First-principles data

Q: What does r2SCAN+rVV10 shifted to the HSE06 gap give for monoclinic BeCN2 in Cm, No. 8?
A: The n(589 nm) for E ⊥ bc is 1.68, the refractive index along the b axis at 589 nm is 2.20 and the refractive index for 589 nm light polarised parallel to the c-axis is 2.23.